When CdTe (cadmium(II) telluride) (temperature: 300, bands: hse06, carriers: electrons, doping: 19) is calculated with strained cells' levels (r2SCAN, without spin-orbit coupling), the deformation potential constant E_1 for electrons is 5.1 eV.